First-principles data

Ca2Ag8ZnHg (P-6m2)
functional: PBEsol
lowest optical-branch frequency at the BZ center (negative for an imaginary mode): 36.33 cm^-1

Ta4Mo (C2/m)
functional: PBEsol
lowest optical-branch frequency at the BZ center (negative for an imaginary mode): 88.18 cm^-1
electron-phonon mass enhancement parameter λ: 0.687
mean free path le of conduction electrons at room temperature: 4.590 nm

Cd3ZnO4 (Pm)
functional: SOGGA11
remark: doubtful: the differences between the cells may be largely numerical noise or rounding
lowest optical-branch frequency at the BZ center (negative for an imaginary mode): 42.37 cm^-1

CdMgSSe (P3m1)
functional: PET-OMat-S (machine-learned potential)
lowest optical-branch frequency at the BZ center (negative for an imaginary mode): 26.10 cm^-1